DFT results

orthorhombic MnAg<sub>2</sub>SiSe<sub>4</sub> in Pmn2<sub>1</sub>
functional: HSE06
calculated bandgap: 2.01 eV

a-O<sub>0.4545</sub>Hf<sub>0.1818</sub>Si<sub>0.1818</sub>N<sub>0.1818</sub>, Zn<sub>Si</sub>, site average
functional: r2SCAN
remark: the same calculation in HSE06 failed its lab check in oxides; a learned potential made the glass
acceptor ionization energy (0/-1): 0.58 eV
transition level ε(-1/-2) measured from the VBM: 0.85 eV
transition level ε(0/-2) measured from the VBM: 0.71 eV

rhombohedral RuSn<sub>2</sub>TiBa<sub>4</sub>O<sub>12</sub> in R-3m
functional: r2SCAN
ΔH<sub>f</sub>: -2.59 eV atom⁻¹

rhombohedral NbLi<sub>8</sub>O<sub>6</sub> in R-3
functional: r²SCAN+rVV10
DOS near E<sub>F</sub> (about ±0.4 eV): 0.394 states/eV per atom

hexagonal ordered Ba<sub>0.5</sub>Sr<sub>0.5</sub>As in P-62m, p-type carriers
functional: HSE06 + SOC
maximum PF/τ at room temperature: 3.5 ×10¹⁰ W/(m K² s)
maximum PF/τ at 600 K: 10 ×10¹⁰ W/(m K² s)
maximum PF/τ at 900 K: 16 ×10¹⁰ W/(m K² s)

CaAl4O7 in C2/c, at 600 K
functional: r2SCAN
lattice thermal conductivity: 5.1 W/m-K
k<sub>L</sub> (no isotope scattering): 5.1 W/m-K
lattice thermal conductivity κ<sub>L</sub> for 100 nm grains: 4.2 W/m-K
thermal diffusivity of the lattice: 1.7 mm²/s
heat capacity at constant volume (C<sub>v</sub>): 2.94 MJ/(m³ K)
C<sub>v</sub>-weighted anharmonic phonon linewidth as % of frequency: 2.5

Rb2HgZnF6 in Fm-3m
functional: r²SCAN shifted to the HSE06 gap
refractive index n (λ → ∞): 1.57
optical dielectric constant: 2.47
refractive index at 589 nm: 1.59
Abbe value: 47
direct optical absorption onset E<sub>onset</sub> at 1 μm⁻¹: 5.10 eV
calculated energy difference ΔE (absorption onset minus band gap): 1.36 eV

orthorhombic AuAgBaSe<sub>2</sub> in Cmme, p-type carriers
functional: r²SCAN + SOC
remark: The undoped crystal's own electrons and holes change the coefficient by 10 μV/K or more up to 10¹⁸ per cm³ at 900 K, and the second set's often at heavier doping and lower temperature too. Those values hang on the gap, and on giving electrons and holes the same relaxation time. r2SCAN usually makes a gap too narrow. HSE06 gives these bands a gap of 1.26 eV
S (600 K, doping 1e+18 cm⁻³): 490 uV/K
S (600 K, doping 1e+19 cm⁻³): 295 uV/K
S (600 K, doping 1e+20 cm⁻³): 125 uV/K
S (600 K, doping 1e+21 cm⁻³): 47 uV/K

orthorhombic GdLa<sub>7</sub>O<sub>12</sub> in I2<sub>1</sub>2<sub>1</sub>2<sub>1</sub>
functional: r2SCAN
E above hull: 8 meV per atom
cohesive energy (E<sub>coh</sub>): 6.96 eV atom⁻¹
mass density: 6.08 g/cm^3

tetragonal AlGa<sub>2</sub>AsSb<sub>2</sub> in I-4m2
functional: PET-OMat-S (machine-learned potential)
remark: without LO-TO splitting
highest Γ-point phonon frequency: 228 cm-1

triclinic InFe<sub>2</sub>I<sub>6</sub>Cl<sub>2</sub> in P1
functional: r²SCAN+U+rVV10
m<sub>dh</sub>*: 2.0 m_e
N<sub>V</sub> (300 K): 7.2e+19 per cm³
separation of the two highest valence bands in the VBM spin channel: 0.31 eV

orthorhombic VGa<sub>2</sub>O<sub>4</sub> in Imma
functional: r²SCAN+U
averaged Ga self-IFC: 278 N/m
averaged V self-IFC: 303 N/m
averaged O self-IFC: 225 N/m